Computed values

DFT-PBE gives ordered Ga₀.₆Al₀.₄N in I4̄m2 a unit cell volume of 226.2 Å³ and a number of atoms in the cell of 20.
rev-vdW-DF2 gives HfTiS₂Se₂ in P2/m a unit-cell volume of 130.8 Å³ and a number of atoms in the cell of 6.
DFT-PBEsol predicts that B1 thallium(I) chloride has a unit cell volume of 253.4 Å³, a number of atoms in the cell of 8 and a volume per atom of 31.67 Å³.
PET-OMAD-S (machine-learned potential) gives Ge2GaSb3Te4Se4 in Cm a volume of the unit cell of 765.2 Å³ and a number of formula units Z of 2.